When Al1 Ca2 O6 Pt1 (No. 14) (at a temperature of 600 K) is calculated with DFT-r2SCAN (remark: metallic, and in good metals electrons carry most of the heat; the lattice part leaves out scattering by electrons, so may be too high), the lattice thermal conductivity is 4.0 W/(m K), the isotopically pure lattice thermal conductivity is 4.0 W/(m K), the lattice thermal conductivity in 100 nm grains is 3.1 W/(m K), the lattice thermal diffusivity is 1.1 mm²/s, the isochoric heat capacity is 3.56 MJ/(m³ K) and the heat capacity weighted anharmonic linewidth percent of frequency is 3.5.
When B12OS (R3m) is calculated with r2SCAN+rVV10, the density is 2.64 g/cm³, the energy above competing phases is 57 meV/atom and the cohesive energy is 6.31 eV/atom.
When Au4 Mg1 Zn2 (No. 139) is calculated with DFT-r2SCAN, the absorption of a small sphere in water (400 to 700 nm) is 17 μm²/μm³ and the absorption of a small sphere in water (700 to 1350 nm) is 2.9 μm²/μm³.
We ran DFT-r2SCAN on Cu2 Ge1 P1 Y1 (No. 107) and found that its resistivity times mean free path, ρλ (along c) is 8.126 10⁻¹⁶ Ω m².